Co2 Ge4 Hf3 (No. 12) by DFT (LDA) (remark: doubtful: it includes the strain energy of another functional's geometry) => enthalpy of formation -0.6 eV/atom
Ag3 Al5 Ca2 (No. 72) by DFT (r2SCAN) => enthalpy of formation -0.3 eV/atom
Ga1 Mo2 Ru3 (No. 123) by DFT (r2SCAN) => enthalpy of formation -0.1 eV/atom
Cd2 Hg1 S3 (No. 156) by PBEsol+D3(BJ) => enthalpy of formation -0.6 eV/atom
Mn1 Se4 Ta1 (No. 12) by r2SCAN+rVV10 => enthalpy of formation -0.8 eV/atom
CaCd(OH)2Cl2 (P3m1) by r2SCAN+rVV10 => enthalpy of formation -1.9 eV/atom
ErPS4 (I41/acd) by DFT (r2SCAN) => enthalpy of formation -1.2 eV/atom
Bi2 Ca1 O6 Si1 (No. 62) by DFT (r2SCAN) => enthalpy of formation -2.3 eV/atom
Rh1 Si1 Y2 (No. 38) by DFT-PBEsol => enthalpy of formation -0.9 eV/atom
Cd4 Co1 Cu3 (No. 123) by r2SCAN-L (remark: doubtful: it includes the strain energy of another functional's geometry) => enthalpy of formation 0.1 eV/atom
Al1 Hf2 Pd2 Sb1 (No. 122) by DFT (r2SCAN) => enthalpy of formation -0.8 eV/atom
I5 Rb3 Tl2 (No. 12) by r2SCAN+rVV10 => enthalpy of formation -1.3 eV/atom